Computed values

Formula & Space group & Method & Result \\
\hline
KSrAs & P4/nmm & LAK & volume of the conventional unit cell (6 atoms) 230.4 Å³; volume per atom 38.39 Å³ \\
SiTeS & C2 & BEEF-vdW & volume of the conventional unit cell 424.9 Å³; number of atoms in the cell 12 \\